RbPb3Cl7 (space group C2/m, No. 12)
functional: r²SCAN+rVV10
cell volume V (Z = 2): 648.1 Å³